Calculated properties

Compound; Space group; Functional; Remark; Result
CaZnGe; P6₃/mmc, No. 194; r2SCAN + SOC; The undoped crystal's own electrons and holes change the coefficient by 10 μV/K or more up to 10²⁰ per cm³ at 300 K, up to 10²⁰ at 600 K and up to 10²⁰ at 900 K, and the second set's often at heavier doping and lower temperature too. Those values, of which some even have their sign reversed, hang on the overlap, and on giving electrons and holes the same relaxation time. r2SCAN can close a real gap. HSE06 gives these bands no gap; "intrinsic Seebeck coefficient at room temperature with DOS scattering 104 uV/K; intrinsic Seebeck coefficient at 600 K with DOS scattering 84 uV/K; intrinsic Seebeck coefficient at 900 K with DOS scattering 66 uV/K"
YP7; P21/c; HSE06 + SOC; -; "intrinsic Seebeck coefficient at 600 K with DOS scattering -244 uV/K; intrinsic Seebeck coefficient at 900 K with DOS scattering -261 uV/K"
beta-zirconium nitride iodide; -; HSE06 + SOC; -; "intrinsic Seebeck coefficient at 600 K with DOS scattering 645 uV/K; intrinsic Seebeck coefficient at 900 K with DOS scattering 366 uV/K"
BaSiTe3; P-1; r2SCAN + SOC; The undoped crystal's own electrons and holes change the coefficient by 10 μV/K or more up to 10¹⁸ per cm³ at 900 K, and the second set's often at heavier doping and lower temperature too. Those values hang on the gap, and on giving electrons and holes the same relaxation time. r2SCAN usually makes a gap too narrow. HSE06 gives these bands a gap of 1.43 eV; "intrinsic Seebeck coefficient at 600 K with DOS scattering 383 uV/K; intrinsic Seebeck coefficient at 900 K with DOS scattering 81 uV/K"
InGa3N4; P3m1; r2SCAN + SOC; The undoped crystal's own electrons and holes change the coefficient by 10 μV/K or more up to 10¹⁸ per cm³ at 900 K, and the second set's often at heavier doping and lower temperature too. Those values hang on the gap, and on giving electrons and holes the same relaxation time. r2SCAN usually makes a gap too narrow. HSE06 gives these bands a gap of 1.85 eV; "intrinsic Seebeck coefficient at 600 K with DOS scattering -853 uV/K; intrinsic Seebeck coefficient at 900 K with DOS scattering -559 uV/K"
AgHg₂InS₄; Cm, No. 8; HSE06 + SOC; -; "intrinsic Seebeck coefficient at 600 K with DOS scattering -563 uV/K; intrinsic Seebeck coefficient at 900 K with DOS scattering -367 uV/K"
Tl₃BSe₃; P2₁/m, No. 11; HSE06 + SOC; -; "intrinsic Seebeck coefficient at 600 K with DOS scattering -82 uV/K; intrinsic Seebeck coefficient at 900 K with DOS scattering -20 uV/K"
CaAl₂Si₂; P3̄m1, No. 164; r2SCAN + SOC; The undoped crystal's own electrons and holes change the coefficient by 10 μV/K or more up to 10²⁰ per cm³ at 300 K, up to 10²⁰ at 600 K and up to 10²¹ at 900 K, and the second set's often at heavier doping and lower temperature too. Those values, of which some even have their sign reversed, hang on the overlap, and on giving electrons and holes the same relaxation time. r2SCAN can close a real gap. HSE06 gives these bands no gap; "intrinsic Seebeck coefficient at room temperature with DOS scattering -30 uV/K; intrinsic Seebeck coefficient at 600 K with DOS scattering -37 uV/K; intrinsic Seebeck coefficient at 900 K with DOS scattering -43 uV/K"
Cu2CdSiTeS3; Cm; HSE06 + SOC; -; intrinsic Seebeck coefficient at 900 K with DOS scattering -926 uV/K
BaAgBiSe₃; P2₁/m, No. 11; HSE06 + SOC; -; "intrinsic Seebeck coefficient at 600 K with DOS scattering -822 uV/K; intrinsic Seebeck coefficient at 900 K with DOS scattering -559 uV/K"
MoAlB MAB phase; Cmcm, No. 63; r2SCAN + SOC; The undoped crystal's own electrons and holes change the coefficient by 10 μV/K or more up to 10²¹ per cm³ at 300 K, up to 10²¹ at 600 K and up to 10²¹ at 900 K, and the second set's often at heavier doping and lower temperature too. Those values, of which some even have their sign reversed, hang on the overlap, and on giving electrons and holes the same relaxation time. r2SCAN can close a real gap. HSE06 gives these bands no gap; "intrinsic Seebeck coefficient at room temperature with DOS scattering 9 uV/K; intrinsic Seebeck coefficient at 600 K with DOS scattering 7 uV/K; intrinsic Seebeck coefficient at 900 K with DOS scattering 5 uV/K"
CaAuBi; F4̄3m, No. 216; HSE06 + SOC; -; "intrinsic Seebeck coefficient at room temperature with DOS scattering -18 uV/K; intrinsic Seebeck coefficient at 600 K with DOS scattering -8 uV/K; intrinsic Seebeck coefficient at 900 K with DOS scattering -3 uV/K"
BiRhSe; P2₁3, No. 198; r2SCAN + SOC; The undoped crystal's own electrons and holes change the coefficient by 10 μV/K or more up to 10¹⁸ per cm³ at 300 K, up to 10¹⁹ at 600 K and up to 10²⁰ at 900 K, and the second set's often at heavier doping and lower temperature too. Those values hang on the gap, and on giving electrons and holes the same relaxation time. r2SCAN usually makes a gap too narrow. HSE06 gives these bands a gap of 0.54 eV; "intrinsic Seebeck coefficient at room temperature with DOS scattering 455 uV/K; intrinsic Seebeck coefficient at 600 K with DOS scattering 234 uV/K; intrinsic Seebeck coefficient at 900 K with DOS scattering 141 uV/K"
TlPt₂S₃; P3̄m1, No. 164; HSE06 + SOC; -; intrinsic Seebeck coefficient at 900 K with DOS scattering -180 uV/K
MgHg₂Cd₂Te₅; I4̄m2, No. 119; HSE06 + SOC; -; "intrinsic Seebeck coefficient at 600 K with DOS scattering -646 uV/K; intrinsic Seebeck coefficient at 900 K with DOS scattering -426 uV/K"
iridium(III) sulfide; Pbcn, No. 60; r2SCAN + SOC; The undoped crystal's own electrons and holes change the coefficient by 10 μV/K or more up to 10¹⁸ per cm³ at 900 K, and the second set's often at heavier doping and lower temperature too. Those values hang on the gap, and on giving electrons and holes the same relaxation time. r2SCAN usually makes a gap too narrow; "intrinsic Seebeck coefficient at 600 K with DOS scattering 752 uV/K; intrinsic Seebeck coefficient at 900 K with DOS scattering 488 uV/K"